Compound  Symmetry  Method  Result
Ag5Au2C2Ti3  P-3m1, No. 164  r²SCAN  unit cell volume 183.0 Å³; number of formula units Z 1; volume per atom 15.25 Å³
Ca3F2O12Ta4  R-3m, No. 166  HSE  unit cell volume (hexagonal axes, Z = 3) 849.9 Å³
YNpO4  R-3m  r²SCAN  cell volume (hexagonal axes) 228.8 Å³; number of formula units Z 3
Be2B2O5  P21  HSE  unit-cell volume (18 atoms) 127.1 Å³
VWZr2  R-3m, No. 166  GGA-PBEsol  unit cell volume (hexagonal axes, Z = 3) 217.6 Å³; volume per atom 18.14 Å³
Ag2AsClTl2  Pmn2_1, No. 31  GGA-PBE  volume of the conventional unit cell (Z = 2) 349.4 Å³
CaGa2MgMn  P4/mmm, No. 123  GGA-PBEsol  unit cell volume 102.0 Å³; number of atoms in the cell 5
AsIn5Sb4  R3m, No. 160  HSE  volume of the conventional unit cell (hexagonal axes) 1013 Å³; number of formula units Z 3
NiAs-type MoN  P63/mmc  PBE+D3(BJ)  cell volume V (Z = 2) 39.21 Å³; volume per atom 9.802 Å³
O6Ti2V  P2_1/c, No. 14  r2SCAN+U  conventional cell volume (36 atoms) 365.4 Å³
K2N2F  C2/m  AM05  cell volume 183.9 Å³; number of formula units Z 2; volume per atom 18.39 Å³
magnesite (MgCO3)  R-3c  GGA-PBEsol  unit cell volume (hexagonal axes) 279.4 Å³; number of atoms in the cell 30; volume per atom 9.314 Å³
CaSi2  P6_3/mmc, No. 194  r²SCAN  conventional cell volume 125.7 Å³; number of atoms in the cell 6; volume per atom 20.95 Å³
LaNiPb  P-6m2, No. 187  r²SCAN  unit-cell volume (3 atoms) 73.83 Å³; volume per atom 24.61 Å³
GeSiY2Zr2  P4mm, No. 99  r²SCAN  unit cell volume 138.3 Å³; number of formula units Z 1
Ca2Ge3Mn4Pb  Amm2, No. 38  SOGGA  unit-cell volume 356.9 Å³; number of formula units Z 2